Calculated properties

We ran DFT-r2SCAN on La$_2$CuZnO$_6$ (space group R$\bar{3}$) and found that its Poisson ratio is 0.36, its density is 7.12 g/cm³ and its hydrostatic bulk modulus is 165 GPa.